[r2SCAN with HSE06 band edges] chalcopyrite-type CuPN2, C atom occupying a N lattice site (C(N)), at the chemical potentials of the host's decomposition phases: charge-state -1 formation energy (E_F at the VB maximum) = 3.41 eV
[DFT-PBEsol] trigonal ordered PbGe0.5Si4.5 (#156): bulk modulus K = 72 GPa
[DFT (r2SCAN)] hexagonal ordered Mg0.625Hg0.375 (#193): CIELAB lightness = 91, CIELAB a* = 0.00, colour coordinate b* = -1, CIELAB chroma = 1
[r2SCAN with HSE06 band edges] orthorhombic Ag3AsS4 (#31), H interstitial (H(i)), at the chemical potential limit most favorable to the defect: defect formation energy at mid-gap = 1.08 eV
[DFT (r2SCAN)] cubic nickel gallium silicide (NiGaSi) (#216): interband contribution to ε_2 at 3 eV = 27, interband contribution to ε_2 at 5 eV = 11
[r2SCAN with HSE06 band edges] monoclinic rubidium silver sulfide (Rb2Ag4S3) (#12), native Ag interstitial (Ag(i)), at the chemical potential limit most favorable to the defect (remark: further charges may be stable): defect formation energy at mid-gap = 1.02 eV
[hybrid DFT (HSE06)] a-Sc40O60, Cl atom occupying an O site (Cl(O)), ⟨…⟩ over sites (remark: this method failed its lab check; a learned potential made the glass; the carrier often lies away from the defect): trap level E_t − E_v (0/+1) = 4.80 eV, trap depth E_c − E_t (0/+1) = 0.68 eV, trap level E_t − E_v (-1/0) = 4.98 eV, trap depth E_c − E_t (-1/0) = 0.51 eV, trap level E_t − E_v (-1/+1) = 4.89 eV, trap depth E_c − E_t (-1/+1) = 0.59 eV
[DFT (r2SCAN)] hexagonal Ga2(HPO3)3 (#176), for T = 300 K: frequency ω at which the normalized cumulative κ_L of 100 nm grains reaches 50% = 56 cm^-1, frequency ω at which the normalized cumulative κ_L of 100 nm grains reaches 90% = 175 cm^-1
[DFT (r2SCAN)] tetragonal lanthanum yttrium manganese silicide (LaYMn2Si2) (#99): bulk modulus K = 74 GPa
[r2SCAN + spin-orbit coupling] ErZnAsO (P4/nmm), electrons: Seebeck coefficient (1e+18 cm⁻³ doping, 300 K) = -625 uV/K, Seebeck coefficient (1e+19 cm⁻³ doping, 300 K) = -428 uV/K, Seebeck coefficient (1e+20 cm⁻³ doping, 300 K) = -238 uV/K, Seebeck coefficient (1e+21 cm⁻³ doping, 300 K) = -82 uV/K
[r2SCAN+rVV10] Cs2Li12Te7 (P-3): convex hull distance ΔE_hull = 28 meV/atom, cohesive energy per atom = 3.01 eV per atom, D_calc = 3.93 g/cm^3, energy of formation including the spin-orbit interaction = -1.171 eV per atom
[hybrid DFT (HSE06)] orthorhombic cobalt platinum nickel silicide (CoPt3Ni2Si3) (#44), under uniaxial strain of +1% in the [001] direction: cell volume per atom = 13 Å^3/atom